First-principles data

compound  symmetry  method  remark  heat of formation [eV/atom]  experiment
epsilon-TeI4  -  optB86b-vdW  -  -0.10  TeI4 (phase not stated): formation enthalpy -45.18 kJ/mol, or -0.09365 eV/atom (298.15 K, vapour pressure)
CaMgS2O8  P-3m1  r²SCAN  -  -2.28  -
ScWMo intermetallic  Imma  r²SCAN  -  0.06  -
cesium holmium sulfide (CsHoS2)  R-3m  r²SCAN+rVV10  -  -2.18  -
NiPd2CuSn4 intermetallic  C2/m  r²SCAN  -  -0.30  -
YCr2GeSi  I4mm  rMS-RPBEl  not the ground state; doubtful  -0.32  -
holmium beryllium sulfide (Ho5BeS4)  I4/m  r²SCAN+rVV10  -  -1.88  -
aluminum ruthenium nickel carbide (AlRuNi2C)  P4/mmm  MACE-MPA-0 (machine-learned potential)  -  -0.17  -